{"compound": "orthorhombic Ir3Rh2La2B4", "space_group": "No. 69", "system": "193Ir Mössbauer parameters", "method": "r2SCAN", "⟨δ⟩ relative to Ir metal [mm/s]": -0.01}
{"compound": "tetragonal Ir3RhBa2Sb4", "space_group": "No. 115", "system": "193Ir Mössbauer parameters", "method": "r2SCAN", "⟨δ⟩ relative to Ir metal [mm/s]": -0.35}
{"compound": "orthorhombic Ir3Fe2Y2B4", "space_group": "No. 69", "system": "193Ir Mössbauer parameters", "method": "r2SCAN", "⟨δ⟩ relative to Ir metal [mm/s]": 1.06}
{"compound": "tetragonal AgIr3Sr2Sb4", "space_group": "No. 115", "system": "193Ir Mössbauer parameters", "method": "r2SCAN", "⟨δ⟩ relative to Ir metal [mm/s]": -0.35}